When Tl₃SbBr₆ [P2₁/c] is calculated with r²SCAN with independent particles and HSE06's gap, at 589 nm, the double refraction at 589 nm (if that is longer than the direct-gap wavelength) is 0.116 and the refractive index at 589 nm (for photon energies below the direct gap) is 2.50.